DFT results

Crystal & Space group & Theory & Density [g/cm³] & Cohesive energy [eV/atom] \\
\hline
Cs₂AgGeCl₅ & Cm & r2SCAN & 3.61 & 3.11 \\